Compound & Symmetry & Case & Theory & Electronic heat capacity coefficient γ [mJ/(mol K²)] \\
\hline
YReNi4 & F-43m & - & PBEsol+DMFT & 43.830 \\
RhPt & P4/nmm & (001) surface, 7.7 Å film & PBEsol+DMFT & 7.750 \\
SrRu2GeAs & I4mm & - & PBEsol+DMFT & 6.220 \\
NbMoVS$_6$ & Cm & biaxially strained by +1% in the (001) plane & PBEsol+DMFT & 11.106 \\
ordered Hf$_2$Zr$_{0.5}$Ti$_{0.5}$N & C2/m & - & PBEsol+DMFT & 5.872 \\
Y3Rh2Ag & P4/mmm & (110) surface, 9.6 Å film & PBEsol+DMFT & 8.310 \\
ScPdGa & P-6m2 & - & PBEsol+DMFT & 3.420 \\
Rh$_3$Co$_2$Ru$_3$ & Pmm2 & P = 7.5 GPa & PBEsol+DMFT & 38.416 \\
Ir2Co7Ni & P3m1 & at 20 GPa & PBEsol+DMFT & 116.2 \\
Ni$_2$TaP$_2$ & P-3m1 & - & PBEsol+DMFT & 6.580 \\
AgCr$_6$Se$_8$ & R-3 & at the lattice parameters of Mo$_6$AgSe$_8$ & PBEsol+DMFT & 32.23 \\
Co$_3$Ir & C2/m & - & PBEsol+DMFT & 41.16 \\